First-principles data

At the rMS-RPBEl level, a (0001) slab of Pt₆ScMg₈ (#148) (10.8 Å thick film) shows a calculated VBM–CBM gap of 0.00 eV. At the DFT-HSE06 level, Mn₇PrO₁₂ (#12) (remark: 4f levels left out) shows a calculated VBM–CBM gap of 0.00 eV. According to DFT-HSE06, AgPdS₂O₈ (#12) has a calculated VBM–CBM gap of 1.23 eV. At the DFT-HSE06 level, AgPdCaSi₂ (#119) shows a calculated VBM–CBM gap of 0.00 eV.